DFT results

| Compound | Symmetry | System | Functional | Remark | Result |
|---|---|---|---|---|---|
| rubidium potassium gold oxide Rb2K2Au2O | Immm | - | r2SCAN meta-GGA | - | energy above hull 64 meV/atom; cohesive energy 2.46 eV/atom; density 4.84 g/cm³; formation energy with spin-orbit coupling -0.585 eV/atom |
| K3Na(SO4)2 | P-3m1 | (10-10) surface, ending in half a plane of KNa over 2 O, from the bulk band edges | HSE06 hybrid DFT | - | surface electron affinity -1.3 eV |
| palladium platinum telluride PdPtTe3 | R-3m | - | r2SCAN+rVV10 | - | resistivity times mean free path along worst axis 46.1 ×10⁻¹⁶ Ω m² |
| lutetium ruthenium silicide LuRu2Si2 | I4/mmm | - | r2SCAN meta-GGA | - | density 8.93 g/cm³; energy above competing phases -110 meV/atom; cohesive energy 6.18 eV/atom; states at Fermi level 0.43 per eV per atom |
| Ce4CI2Br3 | C2/m | - | r2SCAN+U | - | nearest neighbours (Ce–C) 2.56 Å; nearest neighbours (Ce–Br) 3.01 Å; nearest neighbours (Ce–I) 3.24 Å |
| triclinic bismuth tantalate | - | iron on the tantalum site (FeTa) (site 1 of 2), 1/4 substitution | DFT (PBEsol) | doubtful: the cell isn't fully relaxed | net spin moment of the cell 3 μB; largest spin moment on one atom 2.018 μB |
| BaYTe2 | P4/mmm | - | LAK | - | volume 38 Å³ per atom |
| barium aluminum oxide BaAl4O7 | Pmn2_1 | native barium interstitial (Ba_{i}) | HSE06 hybrid DFT | further charges may be stable | transition level above valence band (+2/+1) 5.12 eV; transition level below conduction band (+2/+1) 0.94 eV |
| silver aluminum tin telluride AgAlSnTe4 | I-4 | - | r2SCAN+SOC | The undoped crystal's own electrons and holes change the coefficient by 10 μV/K or more up to 10¹⁹ per cm³ at 900 K, and the second set's often at heavier doping and lower temperature too. Those values hang on the gap, and on giving electrons and holes the same relaxation time. r2SCAN usually makes a gap too narrow. HSE06 gives these bands a gap of 0.96 eV | undoped Seebeck coefficient with scattering by density of states (300 K) 364 μV/K; undoped Seebeck coefficient with scattering by density of states (600 K) -16 μV/K; undoped Seebeck coefficient with scattering by density of states (900 K) -111 μV/K |
| TiB2–diamond(110) interface | - | - | r2SCAN with HSE06 band edges | this method failed its lab check | electron barrier 4.47 eV; hole barrier 0.83 eV |
| bismuth gold sulfide BiAu5S4 | P-1 | - | r2SCAN shifted to the HSE06 gap | - | refractive index at 589 nm (at 24° from c) 3.53; refractive index at 589 nm (at 34° from a) 3.70; refractive index at 589 nm (at 34° from b) 4.02 |
| CuFeO(PO4) | Pnma | - | r2SCAN+U | - | nearest neighbours (P–O) 1.52 Å; nearest neighbours (Fe–O) 1.91 Å; nearest neighbours (Cu–O) 1.96 Å |
| Pd4Au2Bi3 intermetallic | C2/m | - | r2SCAN meta-GGA | - | mean Bader basin volume (Pd) 17.9 Å³; mean Bader basin volume (Au) 22.0 Å³; mean Bader basin volume (Bi) 22.2 Å³ |
| calcium palladium silicide CaPd2Si3 | C2/m | - | r2SCAN meta-GGA | - | plasma frequency 3.86 eV; rms Fermi velocity 5.64 ×10⁵ m/s; resistivity times mean free path 20.1 ×10⁻¹⁶ Ω m²; lowest plasma frequency 2.26 eV; highest plasma frequency 5.37 eV; resistivity times mean free path along best axis 11.1 ×10⁻¹⁶ Ω m² |
| cubic antiperovskite Ca3BiN | - | - | r2SCAN meta-GGA | - | mean Bader charge (Ca) 1.38 e; mean Bader charge (Bi) -2.08 e; mean Bader charge (N) -2.08 e |
| Hg0.625Mg0.375Se0.875Te0.125/CdS0.0625Se0.9375 interface on a (001) GaSb substrate | - | - | HSE06+SOC | - | electron barrier from the first layer into the second 0.297 eV; hole barrier from the first layer into the second 0.309 eV; calculated first layer's gap 0.807 eV; calculated second layer's gap 1.412 eV |
| ordered Sb2Se2.25S0.75 | P-1 | conduction electrons | r2SCAN+SOC | The undoped crystal's own electrons and holes change the coefficient by 10 μV/K or more up to 10¹⁸ per cm³ at 900 K, and the second set's often at heavier doping and lower temperature too. Those values hang on the gap, and on giving electrons and holes the same relaxation time. r2SCAN usually makes a gap too narrow. In the DFT code and without spin-orbit coupling, HSE06 gives these bands a gap of 1.48 eV | Seebeck coefficient at 600 K (doping 1e+18 per cm³) -580 μV/K; Seebeck coefficient at 600 K (doping 1e+19 per cm³) -382 μV/K; Seebeck coefficient at 600 K (doping 1e+20 per cm³) -190 μV/K; Seebeck coefficient at 600 K (doping 1e+21 per cm³) -45 μV/K |
| LaGa2 | P6/mmm | -3.6% biaxial strain in the (11-20) plane, other dimensions held | DFT (PBEsol) | - | mean distance to the nearest neighbour 2.666 Å; shortest distance from Ga to its first shell of neighbours 2.410 Å; longest distance from Ga to its first shell of neighbours 2.449 Å |
| LiMnPO4 | Pnma | - | PBEsol+DMFT at 600 K, paramagnetic | - | largest instantaneous local moment along one axis by DMFT 4.89 μB; paramagnet's largest lasting local moment along one axis by DMFT 4.90 μB; gap of the paramagnet by DMFT 5.7 eV |
| La4Ge3Si | Pmm2 | - | r2SCAN meta-GGA | - | states at the Fermi level 0.52 per eV per atom |
| PdIn intermetallic | C2/m | - | HSE06 hybrid DFT | - | transverse speed of sound in a polycrystal 2.115 km/s; elastic Debye temperature 265.9 K |
| BaCdPoO | P63mc | - | r2SCAN+rVV10 | - | field gradient Vzz (Po) -6.85 ×10²¹ V/m²; field gradient's asymmetry (Po) 0.00; field gradient Vzz (O) 6.88 ×10²¹ V/m²; field gradient's asymmetry (O) 0.00; quadrupole coupling size (O) 4.26 MHz; highest NQR line (O) 1.28 MHz |
| SrZnAsCl | R-3m | - | r2SCAN+rVV10 shifted to the HSE06 gap | - | refractive index at 589 nm (across c) 3.18; refractive index at 589 nm (along c) 2.59 |
| Cs3PS3 | R3m | - | r2SCAN meta-GGA | - | lowest optical phonon at the zone centre (negative if imaginary) 40.49 cm⁻¹; mean electronic relative permittivity 3.685; long-wavelength refractive index (mean over directions) 1.920; birefringence (extraordinary less ordinary index) -0.078 |